Y2ZrN in Immm
functional: r²SCAN+rVV10
remark: metallic, and in good metals electrons carry most of the heat
average sound velocity v_m: 2.43 km s⁻¹
max. P-wave velocity V_P over all directions: 6.80 km s⁻¹
slowest speed of sound in any crystal direction: 0.64 km s⁻¹
longitudinal acoustic impedance of the polycrystalline aggregate: 25.7 MRayl
Cahill's glass limit of the phonon thermal conductivity at 300 K: 0.63 W/mK